Q: What does r2SCAN+rVV10 give for a SiC(110) [F4̄3m]/AlTaO₄(010) [Pbcn] junction?
A: The work per unit area to separate the interface into two free surfaces is 1.82 J m⁻², the smallest cross-interface atomic separation is 1.68 Å and the interfacial dipole energy is 2.10 eV.

Task: estimate the r²SCAN result for Y3RhCu2 (P-3m1).
Answer: formation energy from the elements -0.45 eV per atom

In experiments on Ga5Y3O12 (Ia-3d), the band gap is 6.6 eV (garnet, 298 K).
Q: What does HSE06 give for yttrium gallium garnet (Ga₅Y₃O₁₂)?
A: The calculated minimum direct band gap is 5.36 eV.

Task: estimate the r²SCAN result for Dy₂OS₂ (P2₁/c, no. 14).
Answer: VB1–VB2 splitting 0.11 eV